We ran PET-OMat-S (machine-learned potential) on Ni$_{4}$SnY [Cmmm, #65] and found that its formation energy is -0.4 eV per atom.
We ran r2SCAN+rVV10 on AsLaMg$_{2}$S$_{5}$ [P$\bar{1}$, #2] and found that its formation energy is -1.5 eV per atom.
We ran r2SCAN+rVV10 on CuMnSe$_{4}$SnZn [I$\bar{4}$, #82] and found that its formation energy is -0.5 eV per atom.
When InLa$_{2}$Ni$_{4}$Sn$_{3}$ [P$\bar{4}$m2, #115] is calculated with r²SCAN, the formation energy is -0.5 eV per atom.
When half-Heusler LiPZn is calculated with GGA-PBE, the formation energy is -0.6 eV per atom.
When CsGaSe$_{4}$Zn$_{2}$ [I222, #23] is calculated with GGA-PBEsol, the formation energy is -0.6 eV per atom.
We ran PET-MAD-S 1.6 (machine-learned potential) on CdHgSTe [Pmm2, #25] and found that its formation energy is -0.5 eV per atom.
We ran r²SCAN on tetragonal ordered K0.25Rb0.75SrBi [I4mm] and found that its formation energy is -0.9 eV per atom.
We ran r2SCAN+rVV10 on BS$_{3}$SeV [P$\bar{1}$, #2] and found that its formation energy is -0.7 eV per atom.
We ran r²SCAN on AsFeO$_{3}$ScSr$_{2}$ [P4/nmm, #129] and found that its formation energy is -2.6 eV per atom.
We ran r²SCAN on GaNaS$_{2}$ [I$\bar{4}$2d, #122] and found that its formation energy is -1.1 eV per atom.
We ran r²SCAN on AgB$_{2}$O$_{6}$Sr$_{2}$ [C2/m, #12] and found that its formation energy is -2.5 eV per atom.
When LiO$_{6}$PaU [C2/m, #12] is calculated with r²SCAN, the formation energy is -3.3 eV per atom.
We ran r²SCAN on K2SrF4 [Pbam] and found that its formation energy is -3.4 eV per atom.
We ran r2SCAN+rVV10 on Cl$_{4}$IrN$_{2}$ [P$\bar{1}$, #2] and found that its formation energy is -0.5 eV per atom.
We ran r²SCAN on CaGa$_{2}$Pd$_{5}$ [Immm, #71] and found that its formation energy is -0.7 eV per atom.